Simulation summary

Calculations on Cu₆PtNi [I4mm, tetragonal] (1 + 1 superlattice) with EAM (force field) yield a Debye temperature Θ_D from the average sound velocity of 337.5 K.
Calculations on Ag₄Mg₂CaSr₅ [I4/mmm, tetragonal] (on the lattice of BaSr5Mg2Ag4) with SevenNet-l3i5 (machine-learned potential) yield a lowest zone-center optical phonon frequency (negative if imaginary) of 32.65 1/cm.
With r2SCAN, we obtain for Rh₆WV [P-6m2, hexagonal] a calculated energy band gap of 0.00 eV.
Calculations on interstitial O in HgCd2O3 [R-3m] with r²SCAN with HSE06 band edges yield an unpaired-electron count n_unp at a net charge of +1 of 1 and an unpaired-electron count n_unp at a net charge of 0 of 0.00.
Calculations on Sc2Co3Pt [R-3m] with r2SCAN yield an incompressibility of 151 GPa.
With HSE06, we obtain for the (001) facet of neodymium oxide chloride (NdOCl) [P4/nmm, tetragonal] (top layer Cl, then Nd, from the bulk band edges) (remark: 4f levels left out) a surface EA of 2.10 eV.
With HSE06, we obtain for MoCs₈As₁₄O₄ [C2, monoclinic] a calculated direct gap E_g^dir of 2.13 eV and a bandgap calculated with spin–orbit coupling (SOC) of 2.09 eV.
With HSE06 + SOC, we obtain for negative charge carriers (e⁻) in Mg₃PtO₈B₂ [C2/m, monoclinic] (remark: The electrons are so heavy that they may hop rather than move in bands, which the calculation assumes) an absolute Seebeck coefficient S(T = 300 K) at doping level N = 1e+18 cm⁻³ of -789 μV K⁻¹, an absolute Seebeck coefficient S(T = 300 K) at doping level N = 1e+19 cm⁻³ of -591 μV K⁻¹, an absolute Seebeck coefficient S(T = 300 K) at doping level N = 1e+20 cm⁻³ of -392 μV K⁻¹ and an absolute Seebeck coefficient S(T = 300 K) at doping level N = 1e+21 cm⁻³ of -194 μV K⁻¹.
Calculations on CuPd2O5 [C2/c] with r²SCAN+U yield an energy above the convex hull of 76 meV/atom and a density of 6.92 g/cm³.
With r2SCAN, we obtain for the (10-14) facet of ZnYGe [P6₃/mmc, hexagonal] a work function of 3.95 eV.
Calculations on Al₅Au₃Sr₂ [Ibam, orthorhombic] with r2SCAN yield a bandgap calculated with spin–orbit coupling (SOC) of 0.00 eV.
With HSE06, we obtain for InTi₂B₆ [R-3m, rhombohedral] a lowest zone-center optical phonon frequency (negative if imaginary) of 169.3 1/cm.